DFT results

Formula	Space group	Case	Theory	Result	observed
tetragonal Pb6CdTe7	I4/mmm	-	PBEsol	lowest ω_opt(Γ) (< 0 if imaginary) -41.97 cm-1	-
η-AuSn4	Ccce	+1.6% [100] uniaxial strain, lateral dimensions fixed	PBEsol	lowest ω_opt(Γ) (< 0 if imaginary) 30.21 cm-1	-
orthorhombic AgPt2Cu	Pmmm	-	SevenNet-0 (machine-learned potential)	lowest ω_opt(Γ) (< 0 if imaginary) 57.87 cm-1	-
L12 ZrAl3	Pm-3m	at 6 gigapascals	SevenNet-0 (machine-learned potential)	lowest ω_opt(Γ) (< 0 if imaginary) 200.6 cm-1	-
monoclinic ordered InGa0.5Al0.5Sb0.5As2.5	Cm	+4.5% [001] uniaxial strain, lateral dimensions fixed	PBEsol	lowest ω_opt(Γ) (< 0 if imaginary) 40.69 cm-1	-
TiTaNbRu3	P4mm	-	PBEsol	lowest ω_opt(Γ) (< 0 if imaginary) 81.55 cm-1	-
monoclinic PdAu4Sn	C2/m	-	SevenNet-l3i5 (machine-learned potential)	lowest ω_opt(Γ) (< 0 if imaginary) 39.20 cm-1	-
SrP2O6	C2/m	-	r2SCAN+D3(BJ)-ATM	lowest ω_opt(Γ) (< 0 if imaginary) -194.1 cm-1; mean high-frequency relative permittivity 3.148; orientationally averaged refractive index in the long-wavelength limit 1.774	SrP2O6 (amorphous): refractive index = 1.5614 (at 546 nm, metaphosphate glass)
trigonal TiTa2Mo6	P-31m	-	PBEsol	lowest ω_opt(Γ) (< 0 if imaginary) 117.5 cm-1; ab-plane electron-phonon resistivity at room temperature 7.848 μΩ cm; ρ_c (phonon-limited, 300 K) 6.763 μΩ cm; electron-phonon coupling parameter 0.337; electron MFP at room temperature 11.31 nm	-
tetragonal Ta8Al	I4/mmm	ε_biax = -1% in the (001) plane	EAM (force field)	lowest ω_opt(Γ) (< 0 if imaginary) 61.11 cm-1	-
orthorhombic CsHSe	Ama2	-	r2SCAN	lowest ω_opt(Γ) (< 0 if imaginary) 33.96 cm-1	-
hexagonal Ca2PtAuP2	P-6m2	ε_biax = +3% in the (001) plane	SevenNet-0 (machine-learned potential)	lowest ω_opt(Γ) (< 0 if imaginary) 25.14 cm-1	-
cubic Al2ScZn	F-43m	-	PET-OMat-S (machine-learned potential)	lowest ω_opt(Γ) (< 0 if imaginary) 149.8 cm-1	-
tetragonal Na3BiS4	I-42m	in the unit cell of Ag3BiS4	PET-OMAD-S (machine-learned potential)	lowest ω_opt(Γ) (< 0 if imaginary) -61.85 cm-1	-
LiGaSe2	P3m1	-	PET-OMat-S (machine-learned potential)	lowest ω_opt(Γ) (< 0 if imaginary) 50.59 cm-1	-
orthorhombic NiSn	Cmcm	-	HSE06	lowest ω_opt(Γ) (< 0 if imaginary) 94.64 cm-1	-
tetragonal GePdNi2Si2	P4mm	-	PBEsol	lowest ω_opt(Γ) (< 0 if imaginary) 93.63 cm-1	-
WC-type NbN	-	+3.6% shear, axes [11-20] and [0001]	MACE-MPA-0 (machine-learned potential)	lowest ω_opt(Γ) (< 0 if imaginary) 504.8 cm-1	-
γ-Mg2GeO4	-	-	PET-OMAD-S (machine-learned potential)	lowest ω_opt(Γ) (< 0 if imaginary) 187.7 cm-1	-
trigonal ordered In0.25Ga0.75P0.75Sb0.25	P3m1	at 3 gigapascals	r2SCAN	lowest ω_opt(Γ) (< 0 if imaginary) 42.10 cm-1	-
rhombohedral ordered Ga0.6Al0.4As0.4Sb0.6	R3m	-	r2SCAN	lowest ω_opt(Γ) (< 0 if imaginary) 37.46 cm-1	-
rhombohedral SnSb2Te4	R-3m	-	rVV10	lowest ω_opt(Γ) (< 0 if imaginary) 32.94 cm-1	-
Pb7S2SeTe4	R3m	-	PET-MAD-S 1.6 (machine-learned potential)	lowest ω_opt(Γ) (< 0 if imaginary) 19.28 cm-1	-
orthorhombic TiW3	Immm	-	PBEsol	lowest ω_opt(Γ) (< 0 if imaginary) 144.4 cm-1	-
orthorhombic ScCuHfS4	Imma	-	PBEsol	lowest ω_opt(Γ) (< 0 if imaginary) 62.32 cm-1	-
hexagonal ordered Ba0.75Sr0.25	P-6m2	-	r2SCAN	lowest ω_opt(Γ) (< 0 if imaginary) 13.23 cm-1	-
GeV3C3Sn	Amm2	-	PBEsol	lowest ω_opt(Γ) (< 0 if imaginary) 67.19 cm-1	-
monoclinic LuScGa4S8	C2/m	-	PET-MAD-S 1.6 (machine-learned potential)	lowest ω_opt(Γ) (< 0 if imaginary) 56.04 cm-1	-
monoclinic TaMo5	P2/m	+2% strain applied along the [100] axis	EAM (force field)	lowest ω_opt(Γ) (< 0 if imaginary) 137.3 cm-1	-
tetragonal SrMgAg5	I-4m2	+0.75% strain applied along the [001] axis	PBEsol	lowest ω_opt(Γ) (< 0 if imaginary) 65.86 cm-1	-
tetragonal In2AlP2As	I-4m2	ε_biax = +1.6% in the (001) plane	PET-OMAD-S+D3(BJ) (machine-learned potential)	lowest ω_opt(Γ) (< 0 if imaginary) 52.88 cm-1; mean phonon thermal conductivity κ_ph at a temperature of 300 K 16.79 W/(m K); κ_ph(300 K) perpendicular to the c axis 19.62 W/(m K); κ_l,avg (300 K, no isotope scattering) 16.81 W/(m K)	-
trigonal ScGaAlN3	P3m1	-	PBEsol	lowest ω_opt(Γ) (< 0 if imaginary) 134.8 cm-1; mean high-frequency relative permittivity 8.001; mean phonon thermal conductivity κ_ph at a temperature of 300 K 10.69 W/(m K); κ_ph(300 K) perpendicular to the c axis 11.88 W/(m K); κ_L along the c axis at room temperature 8.290 W/(m K); κ_l,avg (300 K, no isotope scattering) 10.72 W/(m K)	-